Calculated properties

CaNi4P2 (P42/mnm) / DFT (r2SCAN) / formation energy per atom: -0.7 eV/atom
monoclinic NH4NaNi3(P2O7)2·2H2O (C2/c) / r2SCAN+U / formation energy per atom: -1.8 eV/atom
hexagonal In2SeTe (P-6m2) / DFT (r2SCAN) / formation energy per atom: -0.6 eV/atom
Y3HfZn2Al6 (R3m) / PET-OMat-S (machine-learned potential) / formation energy per atom: -0.5 eV/atom
monoclinic Al3As4B2Sb (Cm) / DFT (PBEsol) / formation energy per atom: -0.1 eV/atom
Rb4NaCu3F12 (I4/mmm) / DFT (r2SCAN) / formation energy per atom: -2.5 eV/atom
triclinic gallium chromium sulfide Ga2CrS4 (P-1) / r2SCAN+rVV10 / formation energy per atom: -0.8 eV/atom
monoclinic Cl3OSb (C2/m) / MACE-MPA-0 (machine-learned potential) (remark: doubtful: it includes the strain energy of another functional's geometry) / formation energy per atom: -0.9 eV/atom